Experimental results

formula	Sommerfeld coefficient (measured) [mJ/(mol K²)]
Ce2Sn5 (from above the ordering temperature)	44.03
Li (bcc)	1.63
NbNi2Ga (Fm-3m, Heusler)	6.48
Pd0.999Ni0.001 (zero field, at 0 K)	9.58
Pd0.9835Ni0.0165 (zero field, at 0 K)	12.53
UBe13	700
LiV2O4 (Fd-3m, spinel, approximate, low-temperature linear specific heat)	450.1
Zr0.93Rh0.07 (bcc)	7.36
V3Ga	96.8
PdH0.78	1.49
Tm (P63/mmc, hcp)	19.7
Nb0.055Mo0.301Re0.187Ru0.383Rh0.074 (P63/mmc, hcp)	3.93
Ta (normal state, critically selected value)	6
Pt	6.8
NbC0.961 (powder, pressed powder heated in He at 1700 C)	2.82
Th (α)	4.3
PrOs4Sb12	649
Pr (polycrystal)	28.4
Ti0.79Mo0.21 (β)	7.16
PrBa2Cu3O6.44 (linear term of insulating compound)	59.6
YPd3 (polycrystal)	3.48
Li	1.67
CePtSi2	600
UGaCo (P-62m, Fe2P type)	39.9